Calculated properties

Formula  Space group  Functional  Result
orthorhombic C1 Cr1 Mn2  #63  DFT-PBEsol  conventional cell volume (Z = 4) 143.6 Å³
Bi5Se8  F-43m  DFT-PBEsol  conventional cell volume (52 atoms) 1705 Å³
cubic antiperovskite Sr3SnO  -  DFT (LDA)  conventional cell volume (5 atoms) 128.0 Å³
RbGd2F7  C2/m  DFT-PBE  conventional cell volume 295.0 Å³; number of atoms in the cell 20
trigonal As2 Cu2 K1 Y1  #164  DFT-r2SCAN  conventional cell volume 130.4 Å³; number of atoms in the cell 6
α-Ge3N4  -  DFT (LDA)  conventional cell volume 335.4 Å³; number of formula units Z 4
monoclinic Li2 Mn1 Sc1 Se4  #10  DFT-HSE06  conventional cell volume (8 atoms) 158.7 Å³
Ho-211 (BaHo2CuO5)  -  DFT-HSE06  conventional cell volume (Z = 4) 484.6 Å³; volume per atom 13.46 Å³
hexagonal As1 Mn3 P2 Pd3  #189  PET-OMat-S (machine-learned potential)  conventional cell volume (Z = 1) 133.8 Å³; volume per atom 14.87 Å³
orthorhombic B4 Cr1 Mg1 Mn2  #47  DFT-PBEsol  conventional cell volume (Z = 1) 71.09 Å³
CaPbGeO4  Fdd2  PBEsol0  conventional cell volume (Z = 8) 815.7 Å³
YCuTe2  P2/m  DFT-r2SCAN  conventional cell volume (Z = 2) 224.4 Å³; volume per atom 28.05 Å³
orthorhombic Al2 Ba2 Se5  #61  DFT-r2SCAN  conventional cell volume (Z = 8) 2253 Å³
orthorhombic Ca3 La1 Sn2  #26  DFT-r2SCAN  conventional cell volume 392.6 Å³; number of formula units Z 2
tetragonal F8 Fe2 Hf1  #121  DFT-HSE06  conventional cell volume 262.7 Å³; number of atoms in the cell 22
monoclinic Ba24 Cu1 O36 Sr11  #6  r²SCAN0  conventional cell volume 1415 Å³; number of formula units Z 1